Task: estimate the r2SCAN+U result for FeAgGe₂O₆ [C2/c, #15].
Answer: maximum integrated spin magnetization within an atomic sphere 3.98 Bohr magnetons

Q: What does r2SCAN+U give for Sn₂CrSrF₈ [Pmmm, #47]?
A: The maximum integrated spin magnetization within an atomic sphere is 3.23 Bohr magnetons.

Task: estimate the DFT (r2SCAN) result for SnCo₂ [Pnma, #62].
Answer: maximum integrated spin magnetization within an atomic sphere 1.57 Bohr magnetons and ΔE (lowest non-altermagnetic order minus lowest altermagnetic order) -105 meV per magnetic atom

Task: estimate the DFT (r2SCAN) result for CuGdO₂ [R-3m, #166].
Answer: maximum integrated spin magnetization within an atomic sphere 6.86 Bohr magnetons